Computed values

| crystal | space group | system | functional | remark | result |
|---|---|---|---|---|---|
| molybdenum sulfoselenide | P-6m2, No. 187 | selenium-on-molybdenum antisite defect, Wyckoff site 1a, x = 0, y = 0, z = 0 | r2SCAN+rVV10 with HSE06 band edges | further charges may be stable | unpaired-spin count for q = 0 0.00; unpaired-spin count for q = -1 1 |
| 1T-zirconium disulphide | - | zirconium-site nickel | r2SCAN+rVV10 with HSE06 band edges | further charges may be stable | unpaired-spin count for q = 0 0.00; unpaired-spin count for q = -1 1; unpaired-spin count for q = -2 2 |
| R-Nb2O5 | C2/m | Cr on Nb's site | r2SCAN with HSE06 band edges | - | unpaired-spin count for q = +1 0.00; unpaired-spin count for q = 0 1; unpaired-spin count for q = -1 2; unpaired-spin count for q = -2 3 |
| ordered CuIn0.5Al0.5Te2 | I-42m, No. 121 | aluminum-site silicon | r2SCAN+rVV10 with HSE06 band edges | - | unpaired-spin count for q = +1 0.00; unpaired-spin count for q = 0 1; unpaired-spin count for q = -1 0.00 |
| 2H-CuO2Y | - | oxygen-site fluorine | r2SCAN with HSE06 band edges | - | unpaired-spin count for q = +1 0.00; unpaired-spin count for q = 0 1; unpaired-spin count for q = -1 0.00 |
| CdCu2GeSe2Te2 | Fmm2, No. 42 | germanium vacancy | r2SCAN+rVV10 with HSE06 band edges | - | unpaired-spin count for q = -2 2; unpaired-spin count for q = -3 1 |
| 27R-carborundum | R3m, No. 160 | silicon vacancy, Wyckoff site 3a, x = 0, y = 0, z = 0.44 | r2SCAN with HSE06 band edges | - | unpaired-spin count for q = +2 0.00; unpaired-spin count for q = +1 1; unpaired-spin count for q = -1 3; unpaired-spin count for q = -2 2 |
| tialite (dialuminium titanium pentaoxide) | - | oxygen-site chlorine, Wyck. 8f, x/a = 0, y/b = 0.04, z/c = 0.62 | r2SCAN with HSE06 band edges | - | unpaired-spin count for q = +1 0.00; unpaired-spin count for q = 0 1 |
| praseodymium oxide bromide | P4/nmm, No. 129 | oxygen-site chlorine | r2SCAN+rVV10 with HSE06 band edges | further charges may be stable | unpaired-spin count for q = +1 0.00; unpaired-spin count for q = 0 1 |
| La3Cu3Bi4 | I-43d | O on Bi's site | r2SCAN+rVV10 with HSE06 band edges | - | unpaired-spin count for q = +1 0.00; unpaired-spin count for q = 0 1 |
| orthorhombic calcium zirconium trioxide | - | oxygen vacancy, on the 4c site with fractional coordinates (0.46, 0.25, 0.61) | r2SCAN with HSE06 band edges | further charges may be stable | unpaired-spin count for q = +2 0.00; unpaired-spin count for q = +1 1; unpaired-spin count for q = 0 0.00 |
| AgPbAsS3 | P21/c | Tl on Pb's site | r2SCAN with HSE06 band edges | - | unpaired-spin count for q = +1 0.00; unpaired-spin count for q = 0 1; unpaired-spin count for q = -1 0.00 |
| rutile tin(IV) oxide | - | tin-site aluminum | r2SCAN with HSE06 band edges | further charges may be stable | unpaired-spin count for q = 0 1; unpaired-spin count for q = -1 0.00 |
| wurtzite-derived Mg2SbN3 | Cmc21 | N on Sb's site | r2SCAN with HSE06 band edges | - | unpaired-spin count for q = +1 1; unpaired-spin count for q = 0 0.00; unpaired-spin count for q = -2 0.00 |
| BaGaNdO4 | P212121, No. 19 | barium vacancy | r2SCAN with HSE06 band edges | further charges may be stable | unpaired-spin count for q = +2 0.00; unpaired-spin count for q = 0 0.00; unpaired-spin count for q = -1 1; unpaired-spin count for q = -2 0.00 |
| zirconium trisulphide | P21/m, No. 11 | zirconium vacancy | r2SCAN+rVV10 with HSE06 band edges | further charges may be stable | unpaired-spin count for q = +1 1; unpaired-spin count for q = 0 0.00; unpaired-spin count for q = -1 1; unpaired-spin count for q = -2 0.00 |